NbS2F2 (space group P-1) by r2SCAN+rVV10 -> elastic constant C44 12.4 GPa, elastic constant C55 6.4 GPa, elastic constant C66 72.2 GPa, elastic constant C14 -0.9 GPa, elastic constant C15 1.1 GPa, elastic constant C16 0.2 GPa
Pd3PtB2 (space group Pm) by r2SCAN meta-GGA -> elastic constant C44 48.7 GPa, elastic constant C55 99.4 GPa, elastic constant C66 43.4 GPa, elastic constant C15 12.1 GPa, elastic constant C25 5.8 GPa, elastic constant C35 11.4 GPa
ZrO(SO4) (space group C2/c) by r2SCAN meta-GGA -> elastic constant C46 -33.8 GPa
PdLa₆Te₅ (space group C2/m) by r2SCAN+rVV10 -> elastic constant C44 32.4 GPa, elastic constant C55 42.3 GPa, elastic constant C66 26.3 GPa, elastic constant C15 -17.0 GPa, elastic constant C25 18.3 GPa, elastic constant C35 1.1 GPa
In₂Sr₃GeSi (space group Imm2) by r2SCAN meta-GGA -> elastic constant C11 103 GPa, elastic constant C12 16.6 GPa, elastic constant C13 21.3 GPa, elastic constant C22 66.5 GPa, elastic constant C23 21.5 GPa, elastic constant C33 92.0 GPa
GdLaO₃ (space group Pnma) by r2SCAN meta-GGA -> elastic constant C11 251 GPa, elastic constant C12 101 GPa, elastic constant C13 103 GPa, elastic constant C22 170 GPa, elastic constant C23 102 GPa, elastic constant C33 228 GPa
AgPt₂IrBa₈ (space group P2/m) by r2SCAN meta-GGA -> elastic constant C46 1.0 GPa
ZnAuNiNb (space group P4mm) by r2SCAN meta-GGA -> elastic constant C11 211 GPa, elastic constant C12 145 GPa, elastic constant C13 157 GPa, elastic constant C33 195 GPa, elastic constant C44 89.1 GPa, elastic constant C66 58.5 GPa
Sn₃F₈ (space group P2₁/c) by r2SCAN+rVV10 -> elastic constant C46 -5.4 GPa
PtPd₂Y₃ (space group P2₁/m) by r2SCAN meta-GGA -> elastic constant C11 142 GPa, elastic constant C12 91.5 GPa, elastic constant C13 67.9 GPa, elastic constant C22 137 GPa, elastic constant C23 83.8 GPa, elastic constant C33 117 GPa
Al₃PtCa₃Ge₂ (space group P6̄2m) by r2SCAN meta-GGA -> elastic constant C11 131 GPa, elastic constant C12 36.4 GPa, elastic constant C13 49.8 GPa, elastic constant C33 156 GPa, elastic constant C44 73.3 GPa
K2Zn2Si8O19 (space group C2) by r2SCAN meta-GGA -> elastic constant C44 33.2 GPa, elastic constant C55 39.1 GPa, elastic constant C66 41.7 GPa, elastic constant C15 -12.3 GPa, elastic constant C25 3.4 GPa, elastic constant C35 -15.4 GPa
C26H38CuN4O8 (space group P1) by r2SCAN+rVV10 -> elastic constant C44 4.0 GPa, elastic constant C55 4.5 GPa, elastic constant C66 5.7 GPa, elastic constant C14 -1.3 GPa, elastic constant C15 0.0 GPa, elastic constant C16 -0.2 GPa
VTi₅C₄ (space group C2/m) by r2SCAN meta-GGA -> elastic constant C44 32.8 GPa, elastic constant C55 96.1 GPa, elastic constant C66 128 GPa, elastic constant C15 -7.2 GPa, elastic constant C25 1.4 GPa, elastic constant C35 -6.8 GPa
InNi₂Sc₂ (space group Cmmm) by r2SCAN meta-GGA -> elastic constant C44 43.4 GPa, elastic constant C55 57.8 GPa, elastic constant C66 62.2 GPa
Ir₃Ag₂O₈ (space group C2/m) by r2SCAN meta-GGA -> elastic constant C44 57.3 GPa, elastic constant C55 23.6 GPa, elastic constant C66 6.0 GPa, elastic constant C15 16.2 GPa, elastic constant C25 5.4 GPa, elastic constant C35 -14.1 GPa
ZnRhTb (space group Pnma) by r2SCAN meta-GGA -> elastic constant C44 50.8 GPa, elastic constant C55 32.0 GPa, elastic constant C66 31.4 GPa
NiAu2(CN)8·8H2O (space group P-1) by r2SCAN+rVV10 -> elastic constant C45 -2.8 GPa, elastic constant C46 -0.3 GPa, elastic constant C56 -0.2 GPa
Na₃ThP₃O₁₁ (space group P1̄) by r2SCAN meta-GGA -> elastic constant C24 0.8 GPa, elastic constant C25 4.4 GPa, elastic constant C26 -6.8 GPa, elastic constant C34 -5.5 GPa, elastic constant C35 1.2 GPa, elastic constant C36 0.1 GPa
CuPrGe₂ (space group Cmcm) by r2SCAN meta-GGA -> elastic constant C44 52.2 GPa, elastic constant C55 58.5 GPa, elastic constant C66 55.3 GPa
C₃H₆AgClN₄ (space group Pnma) by r2SCAN+rVV10 -> elastic constant C44 2.6 GPa, elastic constant C55 17.1 GPa, elastic constant C66 4.4 GPa
Mo₆Fe₆LaSr₁₁O₃₆ (space group P1) by r2SCAN+U -> elastic constant C24 -8.8 GPa, elastic constant C25 4.3 GPa, elastic constant C26 -2.5 GPa, elastic constant C34 10.1 GPa, elastic constant C35 -17.8 GPa, elastic constant C36 -17.1 GPa
CrAg₂F₈ (space group P1̄) by r2SCAN meta-GGA -> elastic constant C24 2.0 GPa, elastic constant C25 2.3 GPa, elastic constant C26 -1.6 GPa, elastic constant C34 -2.5 GPa, elastic constant C35 3.4 GPa, elastic constant C36 0.6 GPa
SbNS (space group P2₁/c) by r2SCAN+rVV10 -> elastic constant C11 10.7 GPa, elastic constant C12 6.5 GPa, elastic constant C13 9.5 GPa, elastic constant C22 16.4 GPa, elastic constant C23 8.4 GPa, elastic constant C33 13.2 GPa
Ti4SiN2 (space group Cmcm) by r2SCAN meta-GGA -> elastic constant C11 320 GPa, elastic constant C12 146 GPa, elastic constant C13 142 GPa, elastic constant C22 310 GPa, elastic constant C23 146 GPa, elastic constant C33 355 GPa
Ir₄Sc₃Si₄ (space group Immm) by r2SCAN meta-GGA -> elastic constant C44 77.4 GPa, elastic constant C55 88.7 GPa, elastic constant C66 103 GPa
Ni₃CoSc₄ (space group P4/mmm) by r2SCAN meta-GGA -> elastic constant C11 186 GPa, elastic constant C12 82.1 GPa, elastic constant C13 68.4 GPa, elastic constant C33 199 GPa, elastic constant C44 52.8 GPa, elastic constant C66 56.5 GPa
Al₆IrFe₅ (space group Cmmm) by r2SCAN meta-GGA -> elastic constant C11 290 GPa, elastic constant C12 81.8 GPa, elastic constant C13 110 GPa, elastic constant C22 292 GPa, elastic constant C23 112 GPa, elastic constant C33 198 GPa
AlAu₂NiO₆ (space group C2/c) by r2SCAN+U -> elastic constant C46 22.8 GPa
Sn₃Pd₄MgSr₂ (space group P4̄m2) by r2SCAN meta-GGA -> elastic constant C11 104 GPa, elastic constant C12 52.6 GPa, elastic constant C13 72.2 GPa, elastic constant C33 94.6 GPa, elastic constant C66 16.0 GPa
RuNiMo (space group P2₁/m) by r2SCAN meta-GGA -> elastic constant C46 2.1 GPa
ScHf2Zr3 (space group P-62m) by r2SCAN meta-GGA -> elastic constant C11 163 GPa, elastic constant C12 53.4 GPa, elastic constant C13 57.8 GPa, elastic constant C33 168 GPa, elastic constant C44 47.7 GPa